Computed values

* TiPdGe (space group Pnma, No. 62): MACE-MPA-0 (machine-learned potential) unit cell volume (12 atoms) 188.6 Å³
* Ti2AlC MAX phase (space group P63/mmc, No. 194): BLYP cell volume V (Z = 2) 115.6 Å³
* Cs2CeO3 (space group Cmc21, No. 36): r2SCAN meta-GGA unit cell volume (Z = 4) 577.4 Å³
* C2H12Ga2N2 (space group P21/c, No. 14): HSE06+D3 volume of the unit cell 347.8 Å³, number of formula units Z 2
* Ba2InBiO6 (space group Fm-3m): DFT (PBEsol) unit cell volume (40 atoms) 602.9 Å³, volume per atom 15.07 Å³
* CsScS2 (space group R-3m, No. 166): r2SCAN meta-GGA cell volume (hexagonal axes, Z = 3) 311.2 Å³, volume per atom 25.94 Å³
* ZrS (zirconium monosulfide) (space group P63/mmc, No. 194): DFT (PBEsol) cell volume (Z = 2) 68.41 Å³, volume per atom 17.10 Å³
* CaCo2Ge2 (space group I4/mmm): r2SCAN meta-GGA cell volume V 159.2 Å³, number of atoms in the cell 10, volume per atom 15.92 Å³
* Fe2Pt3Co7 (space group C2/m, No. 12): HSE06 hybrid DFT unit cell volume (Z = 2) 314.8 Å³
* Li2Mg12ScAlO16 (space group R-3m): r2SCAN meta-GGA cell volume (hexagonal axes) 889.0 Å³, number of formula units Z 3, volume per atom 9.260 Å³
* Mg2HgZnS4 (space group P4mm, No. 99): DFT (PBEsol) conventional cell volume 143.8 Å³, number of formula units Z 1, volume per atom 17.98 Å³
* low-temperature 4H-strontium manganite: DFT (PBEsol) (remark: not the ground state) cell volume 462.4 Å³, number of atoms in the cell 40, volume per atom 11.56 Å³
* U2RhC2 (space group I4/mmm, No. 139): DFT-LDA cell volume 141.2 Å³, number of formula units Z 2
* CsCoO2 (space group Cc): r2SCAN meta-GGA unit cell volume (Z = 8) 571.8 Å³
* TiRh4Al (space group I4/mmm): r2SCAN meta-GGA unit cell volume 330.2 Å³, number of atoms in the cell 24
* Ti2PdTe3Se3 (space group R3, No. 146): rVV10 unit cell volume (hexagonal axes, 27 atoms) 688.7 Å³